DFT results

Task: estimate the r2SCAN result for Zr3NbN4 [R-3m].
Answer: luminous transmittance of a 10 nm thick film 52 %, width of the hyperbolic frequency range 0.00 eV and interband ε2 averaged over 800–2500 nm 34

Q: What does r2SCAN-L give for InSb3STe2Se3 [Cm] (remark: doubtful: it includes the strain energy of another functional's geometry)?
A: The energy relative to the composition-weighted average of InSb₃STe₅ and InSb₃SSe₅ in their Cm forms is -1.207 meV/atom.

Task: estimate the r2SCAN+rVV10 result for NaMgAsTe₃ [No. 11].
Answer: Vzz(Na) 0.67 ×10²¹ V/m², ηQ(Na) 0.27, Na quadrupolar coupling magnitude 1.68 MHz, highest Na NQR frequency 0.850 MHz, Vzz(Mg) -0.72 ×10²¹ V/m² and ηQ(Mg) 0.15

Q: What does r2SCAN+rVV10 give for Ba₂CdBiSb [No. 36]?
A: The average electron effective mass is 0.18 m_0.

Q: What does r2SCAN+rVV10 give for RbLaSe₂ [No. 194]?
A: The Vzz(Rb) is -4.32 ×10²¹ V/m², the ηQ(Rb) is 0.00, the Rb quadrupolar coupling magnitude is 14.0 MHz, the highest Rb NQR frequency is 6.98 MHz, the Vzz(La) is 4.19 ×10²¹ V/m² and the ηQ(La) is 0.00.

Q: What does r2SCAN give for LaYCu₄ [No. 71]?
A: The electron occupation of the 3d subshell per copper atom is 9.7 and the EF-referenced center of mass of the occupied Cu 3d partial DOS is -3.24 eV.

Q: What does r2SCAN give for ordered Ga₁.₅Al₀.₅O₃ [No. 8]?
A: The E_f is -2.38 eV/atom.

Q: What does r2SCAN+SOC give for Au₄In₃Sn₃Sb₂ [No. 160] (remark: doubtful: it includes the strain energy of another functional's geometry)?
A: The E_f is -0.10 eV/atom.

Task: estimate the PBEsol result for In4PBi3 [P-43m].
Answer: cell volume per atom 34.4 Å3/atom

Task: estimate the LDA result for Ta₇Ni [No. 139] (at a pressure of 3 GPa).
Answer: density of states within about 0.2 eV of the Fermi energy 0.736 states/eV per atom

Q: What does r2SCAN+rVV10 give for MnNbTe₅ [No. 63]?
A: The Mn spin moment magnitude (with SOC) is 3.55 μB.

Task: estimate the r2SCAN with independent particles and HSE06's gap, where absorption reaches 1 per μm result for Ga7AlO12 [P-1] (remark: by direct transitions alone, 0.12 eV above the indirect gap).
Answer: photon energy at α = 1 × 10⁴ cm⁻¹ 4.50 eV

Q: What does HSE06 give for PdTeI [No. 131]?
A: The calculated electronic band gap Eg with SOC included is 0.00 eV.

Q: What does r2SCAN give for Mn2CoSb [Imm2]?
A: The ωp is 2.41 eV, the root-mean-square Fermi velocity is 2.46 ×10⁵ m/s, the interconnect figure of merit ρλ is 22.8 ×10⁻¹⁶ Ω m², the minimum plasma frequency is 1.89 eV, the ωp,max is 2.96 eV and the resistivity–mean free path product along the best axis is 15.5 ×10⁻¹⁶ Ω m².

Task: estimate the r2SCAN+rVV10 result for (ZnO)₀.₇₄(SiO₂)₀.₁₄(WO₃)₀.₁₂ glass (remark: a learned potential made the glass).
Answer: mean Born effective charge (BEC) on oxygen atoms -1.95 e, mean Born effective charge (BEC) on silicon atoms 3.20 e, mean Born effective charge (BEC) on tungsten atoms 5.20 e and mean Born effective charge (BEC) on zinc atoms 2.19 e

Task: estimate the PET-MAD-S 1.6 (machine-learned potential) result for neutral V_Sc (15-fold site) in Sc₃Pd₂Zn₇ [No. 12] (36 atoms per supercell, pure elements as reference).
Answer: formation energy E_f 1.79 eV